Compound	Symmetry	Functional	Result
LiTiCl3	C222	r2SCAN+U+rVV10	unit cell volume 825.6 Å³; number of atoms in the cell 40; volume per atom 20.64 Å³
CaCo2Si2	I4/mmm	r²SCAN	unit cell volume 147.8 Å³; number of atoms in the cell 10
K2Ni2Te2F	I4/mmm	r2SCAN+rVV10	unit cell volume (14 atoms) 326.2 Å³
2H-WTe2	P63/mmc	rev-vdW-DF2	unit cell volume (Z = 2) 154.5 Å³
BaTe2O6	Cmcm	r2SCAN+rVV10	unit cell volume (Z = 4) 520.9 Å³
K4Ba4As3P	P-43m	PBEsol	unit cell volume 450.1 Å³; number of formula units Z 1
CdHg3Zn4S8	P3m1	Stillinger-Weber (force field)	unit cell volume (16 atoms) 356.5 Å³
Zr5ZnSn3	P63/mcm	r²SCAN	unit cell volume (18 atoms) 384.1 Å³
Ba6Hf3O10(O2)2	C2/c	r2SCAN+rVV10	unit cell volume (Z = 4) 1427 Å³
Ca3Mn2Ge3O12 garnet	I4_1/a	r2SCAN+U	unit cell volume (160 atoms) 1878 Å³
C10H12N2O8Se2	P-1	rVV10	unit cell volume (Z = 1) 372.5 Å³; volume per atom 10.96 Å³
K2MnO3	Cmcm	r2SCAN+rVV10	unit cell volume 387.8 Å³; number of formula units Z 4
SrTiInSi2	Pnma	r²SCAN	unit cell volume (Z = 4) 455.8 Å³; volume per atom 22.79 Å³
GaBrI2	C2/m	r2SCAN+D3(BJ)	unit cell volume (Z = 4) 651.8 Å³
LaAgZn2	Fm-3m	HSE12	unit cell volume (16 atoms) 338.6 Å³
Ga4TeSeS2	P3m1	r2SCAN+D4	unit cell volume (8 atoms) 196.0 Å³